La2SbSe in Fd-3m | PBEsol | crystal density: 6.535 g/cm^3 | avg. NN distance rNN: 3.096 Å | unit cell dimension a: 12.48 Å